## Ge₀.₃₆₇Hg₀.₆₃₃Te (No. 216), randomly substituted solid solution
r2SCAN+rVV10 results
remark: The cell didn't keep the structure that is given, since its atoms moved up to 1.7 Å from their sites and it was strained by 25%, so its values are those of a distorted form
avg. interatomic distance for bonded Hg–Te pairs: 3.01 Å
avg. interatomic distance for bonded Ge–Te pairs: 2.94 Å